DFT results

At the HSE06 level, InO₅RhSr₂ in Cmc2₁ shows a computed smallest direct gap of 2.82 eV and a computed E_g (with SOC) of 2.75 eV.

At the r2SCAN level, MgTeO4 in P21/c shows a C46 of -43.9 GPa.

At the r2SCAN level, As₄BeSn₂Zn in I4̄ shows a slope of E_g versus pressure of 64.9 meV/GPa, a computed V(dE_g/dV) of -4.23 eV, a computed V(∂E_g^dir/∂V) of -4.23 eV and a bulk modulus of 65.2 GPa.

According to r2SCAN+U, FeNa₂O₈RaV₂ in C2/m has a distance to the convex hull of 0.0 meV/atom, a calculated density of 4.70 g cm⁻³ and a formation enthalpy with spin-orbit coupling of -2.449 eV per atom.

At the HSE06 level, Ce₂Rb₃ScSe₆ in C2/m shows a computed smallest direct gap of 3.08 eV.

At the r2SCAN+rVV10 shifted to the HSE06 gap level, Cl₆Fr₂NaTl in Fm3̄m shows an absorption threshold for vertical transitions at α = 10 μm⁻¹ of 4.17 eV, a direct absorption coefficient at 589 nm of 0.00 per μm and a photovoltaic efficiency limit of a 0.5 μm film from direct optical transitions of 1.7 %.

According to HSE06, Mo₂O₈SmTl in Pbcn (remark: 4f levels left out) has a computed smallest direct gap of 4.46 eV, a computed E_g (with SOC) of 4.30 eV and a computed smallest direct gap including spin–orbit coupling (SOC) of 4.44 eV.

According to r2SCAN+U, MgZnMnF6 in P-31c has a C11 of 160 GPa, a C12 of 82.0 GPa, a C13 of 75.6 GPa, a C33 of 108 GPa, a C44 of 49.7 GPa and a C15 of 5.9 GPa.

According to r2SCAN, CuNiPd in I4mm has a magnetic moment per atom of 0.3 Bohr magnetons per atom.

According to r2SCAN, IrSbSm(101) in Pnma has a WF of 3.1 eV.

At the HSE06 level, In3Al4P2As5 in Cm shows a cell parameter a of 17.88 angstrom, a lattice parameter b of 4.102 angstrom, a lattice constant c of 10.04 angstrom, a calculated density of 4.326 g cm⁻³, a mean nearest-neighbor separation of 2.452 angstrom and a ∠(a, c) of the conventional cell of 112.1 deg.

At the r2SCAN with HSE06 band edges level, a vanadium vacancy (Vac_V) in Ag₂AsO₆V in P1̄ shows a number of unpaired electrons (q = +1) of 0.00, a number of unpaired electrons (q = 0) of 1, a number of unpaired electrons (q = -1) of 2, a number of unpaired electrons (q = -3) of 2, a number of unpaired electrons (q = -4) of 1 and a number of unpaired electrons (q = -5) of 0.00.

According to r2SCAN, In₃PtSr in Pnma has a ρλ product along the least favorable axis of 55.0 ×10⁻¹⁶ Ω m².

At the r2SCAN level, CuN₆O₁₂PbTl₂ in Fmmm shows a u_rms(Cu) along a at 298 K of 0.099 angstrom, an rms vibrational amplitude of Cu in the b direction at 298 K of 0.108 angstrom, an rms vibrational amplitude of copper in the c direction at 298 K of 0.139 angstrom, a u_rms(N) along a at 298 K of 0.134 angstrom, an rms vibrational amplitude of N in the b direction at 298 K of 0.128 angstrom and an rms vibrational amplitude of nitrogen in the c direction at 298 K of 0.133 angstrom.

At the r2SCAN level, Cd₂MgO₄Zn in Imma shows a modulus of rigidity (G) of 65.0 GPa, a modulus of elasticity of 172 GPa, a Poisson ratio of 0.32, a calculated density of 6.98 g cm⁻³, a bulk modulus of 161 GPa and a universal anisotropy index A^U of 0.16.

At the r2SCAN+rVV10 level, Pm-3n V3Sb(111) on Fm-3m HfO2(111) (remark: this method failed a lab check: work of separation) shows an ideal work of separation (W_sep) of 1.93 J m-2.